Crystal & Space group & Method & Remark & Result \\
\hline
CaFe$_3$Al$_9$ & #12 & DFT-r2SCAN & - & net magnetisation per formula unit 5.10 Bohr magnetons \\
K$_2$CrSe$_2$ & #72 & DFT-PBEsol & not the ground state & magnetic moment per formula unit 4.0 μB \\
zavaritskite (BiOF) & #129 & DFT-r2SCAN & - & net magnetic moment 0.00 μB per formula unit \\
Nb2SnB3 & Cmmm & DFT-r2SCAN & - & total magnetic moment 0.00 μB/formula unit \\
NaGaSi$_2$Te$_6$ & #140 & DFT-PBEsol & - & net magnetisation per formula unit 0.00 Bohr magnetons \\
RbPdTlP$_2$ & #63 & DFT-r2SCAN & - & net moment per formula unit 0.00 μB \\
Fe$_4$CoAs$_4$ & #87 & DFT-r2SCAN & - & magnetic moment 11.62 μB per formula unit \\
rhombohedral FeTlO3 & R-3 & HSE12 & not the ground state & magnetic moment 3.05 μB per formula unit \\
Nb3Sb & Pm-3n & DFT-r2SCAN & - & total magnetic moment 0.00 μB per formula unit \\
FePdNi$_3$ & #2 & DFT-r2SCAN & - & magnetic moment per formula unit 5.52 μB \\
BaIr$_2$P$_2$ & #139 & DFT-PBE & - & magnetic moment per formula unit 0.00 μB \\
La$_2$B$_3$N$_3$ & #44 & DFT-r2SCAN & - & magnetic moment per formula unit 0.00 μB \\
CuBr$_2$Cl$_5$ & #13 & r2SCAN+rVV10 & - & net magnetic moment 0.00 μB per formula unit \\
Cu$_8$ZnCoTa$_6$O$_{24}$ & #146 & DFT-r2SCAN & - & total spin moment per formula unit 0.00 μB \\
Mn$_2$Pt$_4$ZnGa & #123 & DFT-r2SCAN & - & total spin moment per formula unit 8.84 μB \\
KBO$_2$ & #167 & DFT-r2SCAN & - & magnetic moment 0.00 μB per formula unit \\